Computed values

We ran r2SCAN on Y4Ga12Al (space group Im-3m) and found that its elastic constant C11 is 97.1 GPa, its elastic constant C12 is 66.4 GPa and its elastic constant C44 is 34.8 GPa.